First-principles data

1. Sr2ScAlO5 (space group Ima2): r²SCAN (remark: signs depend on the cell's orientation) Pockels coefficient (r33) -2.19 pm/V, Pockels coefficient (r13) 0.87 pm/V, Pockels coefficient (r42) 0.28 pm/V, Pockels coefficient (r51) 0.27 pm/V, Pockels coefficient (r23) -0.17 pm/V
2. glycine sodium nitrate (Na(C₂H₅O₂N)(NO₃)) (space group Cc, no. 9): r²SCAN isochoric specific heat at 298 K 1.09 J/(g K)
3. Mg₃PtAu₂ (space group P4/mmm, no. 123): r²SCAN energy of formation -0.70 eV per atom
4. tungsten carbide (WC) (space group P4/nmm, no. 129): GGA-PBEsol energy of formation 0.19 eV per atom [lab value: WC (hexagonal, P-6m2): formation enthalpy = -38.1 kJ/mol (298 K, error above 10%)]
5. a-Hf–Ti–Zr–Y–O (10.6 at.% Hf, 9.2 at.% Ti, 9.2 at.% Zr, 5.1 at.% Y and 65.8 at.% O): r2SCAN+rVV10 (remark: a learned potential made the glass) density 6.40 g/cm³
6. SrTaF₇ (space group P2₁/m, no. 11), fluorine self-interstitial: r2SCAN with HSE06 band edges transition level above valence band (0/-1) 3.16 eV, transition level below conduction band (0/-1) 4.69 eV
7. Dy₂OS₂ (space group P2₁/c, no. 14), fluorine-on-oxygen substitution: r2SCAN with HSE06 band edges (remark: further charges may be stable) unpaired electrons (charge +1) 0.00, unpaired electrons (charge 0) 1
8. Hf6PtSn (space group Pm-3): r²SCAN (remark: metallic, and in good metals electrons carry most of the heat) bulk over shear modulus 2.33, longitudinal sound speed 3.80 km/s, transverse sound speed 1.98 km/s, mean sound speed 2.22 km/s, Debye temperature 242 K, minimum lattice thermal conductivity 0.58 W/(m K)
9. Tb2ZnMnO6 (space group P21/c): r2SCAN+U (remark: 4f levels left out) computed least direct gap 2.49 eV
10. Sr₆CdZr(BO₃)₆ (space group R3̄, no. 148), calculated at 300 K: r²SCAN frequency below which heat is carried in 100 nm grains (50%) 51 cm-1, frequency below which heat is carried in 100 nm grains (90%) 191 cm-1
11. BaGdAgSe₂S (space group Cmcm, no. 63): r2SCAN+rVV10 field gradient Vzz (Ag) -1.26 ×10²¹ V/m², field gradient's asymmetry (Ag) 0.43, field gradient Vzz (Ba) -0.52 ×10²¹ V/m², field gradient's asymmetry (Ba) 0.49, quadrupole coupling size (Ba) 2.98 MHz, highest NQR line (Ba) 1.55 MHz
12. vertical PtSeS/MoTe₂ heterostructure of monolayers: r2SCAN+rVV10 binding energy 16.3 meV/Å², spacing 3.56 Å, interface dipole 0.261 eV
13. CaLaTe2 (space group P63/mmc): r2SCAN+rVV10 states at the Fermi level per eV per atom of its element (Ca 3d) 0.086, states at the Fermi level per eV per atom of its element (La 5d) 0.28, states at the Fermi level per eV per atom of its element (La 4f) 0.029, states at the Fermi level per eV per atom of its element (Te 5s) 0.001, states at the Fermi level per eV per atom of its element (Te 5p) 0.020
14. Zr₂InN (space group Cmcm, no. 63): r²SCAN volume 17.2 Å³ per atom
15. Mn2UPuO8 (space group Cmmm): r2SCAN+U nearest neighbours (Mn–O) 1.95 Å, nearest neighbours (U–O) 1.98 Å, nearest neighbours (Pu–O) 1.99 Å
16. D022 TiAl3 (space group I4/mmm): r²SCAN highest phonon energy 48 meV